DFT (r2SCAN) gives TiFeCo2 (P4/mmm) an unscreened intraband plasma energy of 4.44 eV, a minimum Drude plasma frequency over polarization directions of 3.91 eV, a first (lowest) plasmon energy of 15.77 eV, a solar absorptance of an opaque sample of 46 %, a light transmittance τv of a 10 nm layer of 15 % and a spectral width of the indefinite-permittivity range of 0.00 eV.
DFT (r2SCAN) gives SrYNi2In4 (Amm2) an unscreened intraband plasma energy of 3.71 eV, a minimum Drude plasma frequency over polarization directions of 3.45 eV, a first (lowest) plasmon energy of 12.14 eV, a LSPR quality factor −ε′/ε″ (λ = 633 nm) of 0.09, a solar absorptance of an opaque sample of 43 % and a light transmittance τv of a 10 nm layer of 26 %.
DFT (r2SCAN) predicts that BaAu2In (R-3m) has an unscreened intraband plasma energy of 5.39 eV, a minimum Drude plasma frequency over polarization directions of 2.53 eV, a first (lowest) plasmon energy of 7.87 eV, a LSPR quality factor −ε′/ε″ (λ = 633 nm) of 0.76, a solar absorptance of an opaque sample of 39 % and a light transmittance τv of a 10 nm layer of 51 %.
DFT (r2SCAN) gives ordered VW0.5Mo0.5 (F-43m) an unscreened intraband plasma energy of 7.23 eV, a first (lowest) plasmon energy of 10.94 eV, a LSPR quality factor −ε′/ε″ (λ = 633 nm) of 0.00, a solar absorptance of an opaque sample of 35 %, a light transmittance τv of a 10 nm layer of 16 % and a ⟨ε2^inter⟩ (800–2500 nm) of 32.
DFT (r2SCAN) predicts that Mn2CoB2 (Cmmm) has an unscreened intraband plasma energy of 4.53 eV, a minimum Drude plasma frequency over polarization directions of 4.23 eV, a LSPR quality factor −ε′/ε″ (λ = 633 nm) of 0.02, a solar absorptance of an opaque sample of 42 %, a light transmittance τv of a 10 nm layer of 25 % and a ⟨ε2^inter⟩ (800–2500 nm) of 35.
DFT (r2SCAN) gives CaMg5Pd2 (Immm) an unscreened intraband plasma energy of 5.80 eV, a minimum Drude plasma frequency over polarization directions of 5.53 eV, a first (lowest) plasmon energy of 9.61 eV, a LSPR quality factor −ε′/ε″ (λ = 633 nm) of 2.1, a solar absorptance of an opaque sample of 19 % and a light transmittance τv of a 10 nm layer of 43 %.
DFT (r2SCAN) predicts that LaPd6Si4 (P-6m2) has an unscreened intraband plasma energy of 3.71 eV, a minimum Drude plasma frequency over polarization directions of 3.29 eV, a first (lowest) plasmon energy of 16.36 eV, a LSPR quality factor −ε′/ε″ (λ = 633 nm) of 0.05, a solar absorptance of an opaque sample of 43 % and a light transmittance τv of a 10 nm layer of 33 %.
DFT (r2SCAN) gives Sc4PTe2Se (P2/m) an unscreened intraband plasma energy of 3.00 eV, a minimum Drude plasma frequency over polarization directions of 2.02 eV, a first (lowest) plasmon energy of 17.37 eV, a solar absorptance of an opaque sample of 59 %, a light transmittance τv of a 10 nm layer of 51 % and a spectral width of the indefinite-permittivity range of 0.53 eV.
DFT (r2SCAN) predicts that Li4PdCd (Cmcm) has an unscreened intraband plasma energy of 5.72 eV, a minimum Drude plasma frequency over polarization directions of 5.00 eV, a first (lowest) plasmon energy of 6.64 eV, a LSPR quality factor −ε′/ε″ (λ = 633 nm) of 2.3, a solar absorptance of an opaque sample of 21 % and a light transmittance τv of a 10 nm layer of 51 %.
r²SCAN+rVV10 gives ordered YTe0.75S0.25 (Cmmm) an unscreened intraband plasma energy of 2.48 eV, a minimum Drude plasma frequency over polarization directions of 1.72 eV, a first (lowest) plasmon energy of 16.17 eV, a LSPR quality factor −ε′/ε″ (λ = 633 nm) of 0.18, a solar absorptance of an opaque sample of 54 % and a light transmittance τv of a 10 nm layer of 53 %.
DFT (r2SCAN) predicts that Hf2Pd2Cu2InGa (P-4m2) has an unscreened intraband plasma energy of 4.08 eV, a minimum Drude plasma frequency over polarization directions of 3.84 eV, a first (lowest) plasmon energy of 13.67 eV, a LSPR quality factor −ε′/ε″ (λ = 633 nm) of 0.22, a solar absorptance of an opaque sample of 48 % and a light transmittance τv of a 10 nm layer of 35 %.
DFT (r2SCAN) predicts that Ca2Zn5Al3 (P-4m2) has an unscreened intraband plasma energy of 6.03 eV, a minimum Drude plasma frequency over polarization directions of 5.64 eV, a first (lowest) plasmon energy of 12.60 eV, a LSPR quality factor −ε′/ε″ (λ = 633 nm) of 0.24, a solar absorptance of an opaque sample of 32 % and a light transmittance τv of a 10 nm layer of 23 %.
DFT (r2SCAN) predicts that Cu2Au2Sb (P4/mbm) has an unscreened intraband plasma energy of 6.08 eV, a minimum Drude plasma frequency over polarization directions of 5.41 eV, a first (lowest) plasmon energy of 13.02 eV, a LSPR quality factor −ε′/ε″ (λ = 633 nm) of 0.71, a solar absorptance of an opaque sample of 29 % and a light transmittance τv of a 10 nm layer of 21 %.
DFT (r2SCAN) predicts that Y3Cu4Ge2Si2 (Immm) has an unscreened intraband plasma energy of 3.15 eV, a minimum Drude plasma frequency over polarization directions of 2.38 eV, a first (lowest) plasmon energy of 15.76 eV, a solar absorptance of an opaque sample of 52 %, a light transmittance τv of a 10 nm layer of 26 % and a spectral width of the indefinite-permittivity range of 0.00 eV.
DFT (r2SCAN) gives Y2NiCu (P21/m) an unscreened intraband plasma energy of 3.83 eV, a minimum Drude plasma frequency over polarization directions of 2.96 eV, a first (lowest) plasmon energy of 6.41 eV, a LSPR quality factor −ε′/ε″ (λ = 633 nm) of 0.25, a solar absorptance of an opaque sample of 39 % and a light transmittance τv of a 10 nm layer of 29 %.
DFT (r2SCAN) predicts that BaRhZn4 (Pmma) has an unscreened intraband plasma energy of 3.85 eV, a minimum Drude plasma frequency over polarization directions of 2.96 eV, a first (lowest) plasmon energy of 10.62 eV, a LSPR quality factor −ε′/ε″ (λ = 633 nm) of 0.58, a solar absorptance of an opaque sample of 38 % and a light transmittance τv of a 10 nm layer of 36 %.